Calculated properties

Hf₂Ru [I4/mmm, No. 139] by r²SCAN → electrical resistivity at 300 K 25.9 μΩ cm
In₃Li [Pm3̄m, No. 221], keeping the In₃Ga lattice by GGA-PBEsol (remark: doubtful: two programs disagree under PBEsol) → electrical resistivity at 300 K 11.8 μΩ cm
Au₂SrZn₂Zr [P3̄m1, No. 164] by GGA-PBEsol → electrical resistivity at 300 K 32.7 μΩ cm
Hf₂N₃Nb₂ [I4/mmm, No. 139] by r²SCAN → electrical resistivity at 300 K 27.3 μΩ cm
LaPt3B [P4mm] by r²SCAN → electrical resistivity at 300 K 8.6 μΩ cm
AsCNbTi [P6₃mc, No. 186] by GGA-PBEsol → electrical resistivity at 300 K 23.1 μΩ cm
LiZn₃ [P6₃/mmc, No. 194] by GGA-PBEsol → electrical resistivity at 300 K 6.4 μΩ cm
WC-type NV [P6̄m2, No. 187] by GGA-PBEsol → electrical resistivity at 300 K 18.9 μΩ cm; vs measured: NV (NaCl type, Fm-3m): resistivity = 85.9 μΩ cm (298 K)
CaLaSi2 [Pmc21] by r²SCAN → electrical resistivity at 300 K 103.4 μΩ cm
N₂Nb₂RuTi [Imm2, No. 44] by r²SCAN → electrical resistivity at 300 K 59.5 μΩ cm
Al₅W [P6₃22, No. 182] by r²SCAN → electrical resistivity at 300 K 11.0 μΩ cm
Al₄CuZn [I4₁/amd, No. 141] by r²SCAN → electrical resistivity at 300 K 7.1 μΩ cm